DFT results

PdNiB [Pmn21, no. 31]
functional: r2SCAN
density: 8.75 g/cm³
energy above competing phases: 117 meV/atom
cohesive energy: 5.15 eV/atom
states at Fermi level: 0.33 per eV per atom

InLa2 [Pnma, no. 62]
functional: r2SCAN
density: 6.53 g/cm³

non-crystalline Te58.33Sb33.33Ge8.33
functional: r2SCAN+rVV10
remark: a learned potential made the glass
density: 5.75 g/cm³

ScHfFe6 [P-6m2]
functional: r2SCAN
density: 8.25 g/cm³
energy above competing phases: 46 meV/atom
cohesive energy: 4.92 eV/atom
states at Fermi level: 0.49 per eV per atom

amorphous Ta72Hf19Al9 oxide
functional: r2SCAN+rVV10
remark: a learned potential made the glass
density: 7.749 g/cm³
Young's modulus: 105.672 GPa
mean coordination of the cations: 5.775
mean bond length: 1.987 Å
formation energy: -3.155 eV/atom

non-crystalline Ta2O5–Al2O3–SiO2 (40.3 mol% Ta2O5, 21 mol% Al2O3, 38.7 mol% SiO2)
functional: r2SCAN+rVV10
remark: a learned potential made the glass
density: 5.411 g/cm³
Young's modulus: 90.526 GPa
mean coordination of the cations: 4.823
mean bond length: 1.844 Å
formation energy: -3.033 eV/atom

CaPtO3 [Pnma], no spin
functional: r2SCAN+rVV10
density: 8.21 g/cm³
cohesive energy: 5.17 eV/atom

Ba2BiO6As [Cmc21, no. 36]
functional: r2SCAN
density: 5.75 g/cm³
energy above competing phases: 45 meV/atom
cohesive energy: 4.86 eV/atom

Al2AgAu2Mg [P-3m1, no. 164]
functional: r2SCAN
density: 9.564 g/cm³
mean distance to the nearest neighbour: 2.699 Å
lattice constant a: 4.504 Å
lattice constant c: 5.734 Å
mean distance from the Mg site to its 14 nearest neighbours: 2.979 Å

Al4Pd5Zn [P4/mmm, no. 123]
functional: r2SCAN
density: 8.276 g/cm³
mean distance to the nearest neighbour: 2.626 Å
lattice constant a: 3.043 Å
lattice constant c: 15.29 Å
mean distance from the Zn site to its 14 nearest neighbours: 2.827 Å

Au5Sn4 [C2/m], no spin
functional: r2SCAN+rVV10
density: 12.22 g/cm³
cohesive energy: 3.71 eV/atom
states at Fermi level: 0.325 per eV per atom

V2TlCl8 [P-1, no. 2]
functional: r2SCAN
density: 3.53 g/cm³
energy above competing phases: 25 meV/atom
cohesive energy: 3.44 eV/atom